First-principles data

Q: What does r2SCAN give for CaTcSiO5 (space group C2/c)?
A: The unit cell volume is 379.2 Å³ and the number of atoms in the cell is 32.